DFT results

Task: estimate the r²SCAN result for CuAu5Ga4 (C2/m).
Answer: mean Bader basin volume V_Bader of Cu 14.1 Å³, mean Bader basin volume V_Bader of Au 21.2 Å³ and mean Bader basin volume V_Bader of Ga 14.3 Å³

Task: estimate the r²SCAN result for Tl3Mg2F7 (I4/mmm).
Answer: mean Bader basin volume V_Bader of Tl 26.1 Å³, mean Bader basin volume V_Bader of Mg 4.5 Å³ and mean Bader basin volume V_Bader of F 13.6 Å³

Task: estimate the r²SCAN result for Sc5Pd4In (P4/mmm).
Answer: mean Bader basin volume V_Bader of Sc 11.3 Å³, mean Bader basin volume V_Bader of Pd 25.3 Å³ and mean Bader basin volume V_Bader of In 30.0 Å³

Q: What does r²SCAN give for SrMgGe (Pnma)?
A: The mean Bader basin volume V_Bader of Sr is 20.9 Å³, the mean Bader basin volume V_Bader of Mg is 8.6 Å³ and the mean Bader basin volume V_Bader of Ge is 47.9 Å³.